DFT results

Within DFT (r2SCAN), a (101)-oriented surface of Y5MgZn4 (P4/mmm, no. 123) (outermost layer YZn, subsurface YZn and YMg) is found to have a specific surface energy of 1.34 J m⁻².

Within DFT (r2SCAN), ZrPd9Au2 (P4/mmm, no. 123) is found to have a principal component of the electric field gradient at the zirconium site of -0.83 ×10²¹ V/m², an EFG asymmetry parameter η at the Zr site of 0.00, a Zr quadrupolar coupling constant C_Q (absolute value) of 3.51 MHz and a Zr NQR frequency ν_NQR (highest line) of 1.05 MHz.